Crystal  Space group  Functional  Result
AlB2-type VB2  P6/mmm  HSE06+D3  conventional cell volume 22.05 Å³; number of formula units Z 1
ZrK3Se3  C2/m  r2SCAN+rVV10  conventional cell volume 938.8 Å³; number of atoms in the cell 28; volume per atom 33.53 Å³
CuGeO3  C2/m  r2SCAN+U+rVV10  conventional cell volume (Z = 4) 223.8 Å³
Cd2SSe  P3m1  PBE  conventional cell volume (4 atoms) 111.7 Å³
Zr2CN  P4/mmm  r2SCAN+rVV10  conventional cell volume (Z = 1) 50.00 Å³
perovskite CaCsF3  -  PBE  conventional cell volume (Z = 1) 96.29 Å³
Ti4Si3Pd  P4/mmm  r²SCAN  conventional cell volume (8 atoms) 116.2 Å³
YAu2Zn2Ga  P-3m1  r²SCAN  conventional cell volume 109.9 Å³; number of formula units Z 1
TiRb3Cl2F4  P4/mmm  r2SCAN+U  conventional cell volume (Z = 1) 224.4 Å³; volume per atom 22.44 Å³
NaGaTe2  P-4m2  r²SCAN  conventional cell volume (Z = 1) 136.5 Å³
ZrHf2N2  R3m  PET-OMat-S (machine-learned potential)  conventional cell volume (hexagonal axes) 212.5 Å³; number of formula units Z 3; volume per atom 14.17 Å³
RhV3  Cmcm  r²SCAN  conventional cell volume 211.4 Å³; number of formula units Z 4